Simulation summary

| Crystal | Symmetry | Method | Result | experimental value |
|---|---|---|---|---|
| Ca2FeNi3Ge4 | P-4m2 | r²SCAN | energy above the convex hull 49 meV per atom; cohesive energy 4.29 eV per atom; electronic DOS g(E_F) 0.48 per eV per atom; bare Sommerfeld coefficient 11.4 mJ/(mol K²); ρ 6.13 g/cm³ | - |
| As2Ge5Te8 | C2/m | r²SCAN+rVV10 | energy above the convex hull 76 meV per atom; cohesive energy 3.07 eV per atom; electronic DOS g(E_F) 0.26 per eV per atom; bare Sommerfeld coefficient 9.2 mJ/(mol K²); ρ 6.34 g/cm³; formation energy E_f calculated with spin–orbit coupling (SOC) 0.032 eV per atom | As2Ge5Te8 (trigonal, P-3m1): density = 6.31 g/cm³ (X-ray density) |
| CuRuTi4 | P4/mmm | r²SCAN | energy above the convex hull 29 meV per atom; cohesive energy 5.14 eV per atom; electronic DOS g(E_F) 0.63 per eV per atom; bare Sommerfeld coefficient 8.88 mJ/(mol K²); ρ 6.46 g/cm³ | - |
| AsSe3Sn4 | I4/mmm | r²SCAN+rVV10 | energy above the convex hull 57 meV per atom; cohesive energy 3.45 eV per atom; electronic DOS g(E_F) 0.34 per eV per atom; bare Sommerfeld coefficient 6.32 mJ/(mol K²); ρ 6.32 g/cm³; formation energy E_f calculated with spin–orbit coupling (SOC) -0.316 eV per atom | - |